Formula, Symmetry, Case, Theory, Remark, Result
Ti2C(110) deposited on cubic C(110), -, -, r²SCAN+rVV10 with HSE06 band edges, this method failed a lab check: a barrier's change between two metals on one substrate, electron barrier 4.36 eV; hole barrier 0.95 eV
MoWGe4, Cmmm, at 12 GPa, HSE, -, density of states within about 0.2 eV of the Fermi level 0.069 states/eV per atom
P6/mmm YSi2(11-20) on Pmn21 Cu3AsS4(010), -, -, r²SCAN+rVV10, -, shortest distance across 2.11 Å; interface dipole -1.24 eV
KP3Zn4, "R-3m, No. 166", holes in the valence band, r²SCAN with spin–orbit coupling, "The undoped crystal's own electrons and holes change the coefficient by 10 μV/K or more up to 10¹⁸ per cm³ at 600 K and up to 10¹⁹ at 900 K, and the second set's often at heavier doping and lower temperature too. Those values, of which some even have their sign reversed, hang on the gap, and on giving electrons and holes the same relaxation time. r2SCAN usually makes a gap too narrow. HSE06 gives these bands a gap of 1.17 eV", highest power factor over relaxation time (300 K) 8.8 ×10¹⁰ W/(m K² s); highest power factor over relaxation time (600 K) 19 ×10¹⁰ W/(m K² s); highest power factor over relaxation time (900 K) 29 ×10¹⁰ W/(m K² s)
Ba4SrN2S2, C2/m, -, GGA-PBEsol, -, formation energy -1.19 eV per atom
TlCr3Se5, C2/m, -, r²SCAN, -, elastic constant (C46) -1.7 GPa
monoclinic HfO2, "P21/c, No. 14", Ta replacing Hf next to Sc replacing Hf, HSE, -, transition level above valence band (+1/0) 0.36 eV; transition level below conduction band (+1/0) 5.32 eV; transition level above valence band (0/-1) 4.79 eV; transition level below conduction band (0/-1) 0.90 eV; transition level above valence band (-1/-2) 5.39 eV; transition level below conduction band (-1/-2) 0.30 eV
Ir4LaZn8, "I4/mmm, No. 139", -, r²SCAN, -, resistivity times mean free path along worst axis 20.4 ×10⁻¹⁶ Ω m²
YCuSnTeSe2, Cmcm, -, r²SCAN+rVV10, -, energy above hull 88 meV/atom; cohesive energy 4.28 eV/atom; density 6.07 g/cm³; formation energy with spin-orbit coupling -0.963 eV/atom
AsNb4Ni, "P4/mcc, No. 124", -, r²SCAN, -, theoretical band gap 0.00 eV
GaLa4NZn, "Cmcm, No. 63", -, r²SCAN, -, field gradient Vzz (Zn) 6.84 ×10²¹ V/m²; field gradient's asymmetry (Zn) 0.02; quadrupole coupling size (Zn) 20.2 MHz; highest NQR line (Zn) 6.05 MHz; field gradient Vzz (Ga) 4.02 ×10²¹ V/m²; field gradient's asymmetry (Ga) 0.04
AlInSb2, "P-4m2, No. 115", interstitial Al, r²SCAN+rVV10 with HSE06 band edges, further charges may be stable, unpaired electrons (charge +2) 1; unpaired electrons (charge +1) 0.00
AsCdNa, "F-43m, No. 216", -, HSE, -, theoretical band gap 0.25 eV
HfPt6Cu, P4/mmm, -, r²SCAN, -, "electrons per atom (filled shells, Hf 5d) 2.9; band centre from the Fermi level (filled shells, Hf 5d) -3.80 eV; electrons per atom (filled shells, Pt 5d) 8.9; band centre from the Fermi level (filled shells, Pt 5d) -3.49 eV; electrons per atom (filled shells, Cu 3d) 9.8; band centre from the Fermi level (filled shells, Cu 3d) -2.05 eV"
tetragonal BaO3Ti, "P4mm, No. 99", Al replacing Ti, r²SCAN with HSE06 band edges, "By its imaginary polar vibration the perfect crystal would distort at 0 K, and these numbers are for the undistorted form", zero phonon line (electron capture at charge 0) 2.74 eV; relaxation energy (electron capture at charge 0) 0.93 eV; mean phonon energy (electron capture at charge 0) 54 meV; lower bound on the Huang Rhys factor (electron capture at charge 0) 17.2; classical barrier to nonradiative capture (electron capture at charge 0) 0.88 eV; emission peak if radiative (electron capture at charge 0) 1.81 eV
K2RbSc3Te6, "Cm, No. 8", -, GGA-PBEsol, -, lowest optical phonon at the zone centre (negative if imaginary) 63.58 cm⁻¹
CuCoF6, C2/m, -, HSE, -, theoretical band gap 3.38 eV
MgS2Zn, "P-4m2, No. 115", S-on-Zn antisite, r²SCAN with HSE06 band edges, -, unpaired electrons (charge +2) 0.00; unpaired electrons (charge +1) 1; unpaired electrons (charge 0) 0.00; unpaired electrons (charge -1) 1; unpaired electrons (charge -2) 0.00
Al3B2N6Y, "P3m1, No. 156", under an applied pressure of 10 GPa, DFT-LDA, -, theoretical band gap 1.62 eV
As4Rh4SSe3, "Cm, No. 8", -, MACE-MPA-0 (machine-learned potential), -, lowest optical phonon at the zone centre (negative if imaginary) 115.3 cm⁻¹
HfInPd2, "P4/mmm, No. 123", cell parameters taken from Pd2InAl, MACE-MPA-0 (machine-learned potential), without LO-TO splitting, highest zone-center phonon 184 cm⁻¹
Al5N3PSb, "R3m, No. 160", -, PET-OMAD-S (machine-learned potential), -, formation energy -0.75 eV per atom
Ba0.1Sr0.9MoO4, "I41/a, No. 88", random solid solution, HSE, -, theoretical band gap with spin-orbit coupling 5.27 eV; theoretical gap bowing 0.09 eV
antiperovskite CCo3Zn, -, -, r²SCAN, -, density 8.19 g/cm³; energy above competing phases 131 meV/atom; cohesive energy 4.55 eV/atom